First-principles data

PET-OMat-S (machine-learned potential) run on Mg2HgZn2Te5 in No. 160 finished: volume of the unit cell (hexagonal axes) = 989.8 Å³, number of formula units Z = 3, volume per atom = 32.99 Å³
DFT (r2SCAN) run on Hf4AuSiC2 in No. 38 finished: unit cell volume = 254.9 Å³, number of formula units Z = 2
DFT (LDA) run on SrAg2SiTe4 in No. 23 finished: volume of the unit cell = 450.0 Å³, number of atoms in the cell = 16
DFT (LDA) run on BaZrO2Se in P4/mmm finished: cell volume V = 94.15 Å³, number of atoms in the cell = 5
r2SCAN+rVV10 run on C19H14IN in No. 2 finished: unit cell volume = 725.9 Å³, number of formula units Z = 2
DFT (PBE) run on Mg3ZnS2Se2 in No. 139 finished: volume of the unit cell = 304.6 Å³, number of atoms in the cell = 16
PET-OMat-S (machine-learned potential) run on cubic PbZrO3 finished: cell volume (Z = 1) = 73.38 Å³
DFT (r2SCAN) run on KCuZrS3 in No. 63 finished: volume of the unit cell = 519.4 Å³, number of formula units Z = 4
GFN1-xTB (tight binding) run on bcc Pd finished: cell volume = 31.57 Å³, number of atoms in the cell = 2
r2SCAN+rVV10 run on Tl3ZnCl5 in No. 140 finished: volume of the conventional unit cell (Z = 4) = 978.5 Å³
DFT (r2SCAN) run on CsMgH3 in R-3m finished: cell volume V (hexagonal axes) = 748.3 Å³, number of atoms in the cell = 45, volume per atom = 16.63 Å³
DFT (r2SCAN) run on TaW3Nb in No. 42 finished: unit cell volume (Z = 4) = 331.6 Å³
DFT (r2SCAN) run on BaAuP in P-6m2 finished: unit cell volume = 231.6 Å³, number of formula units Z = 3
PET-OMat-S (machine-learned potential) run on AuAg4Al in Cmmm finished: unit cell volume = 207.8 Å³, number of atoms in the cell = 12
hybrid DFT (HSE06) run on CuNbVO6 in No. 1 finished: unit-cell volume = 128.4 Å³, number of atoms in the cell = 9
r2SCAN+rVV10 run on tungstenite (WS2) in No. 194 finished: unit cell volume = 108.7 Å³, number of atoms in the cell = 6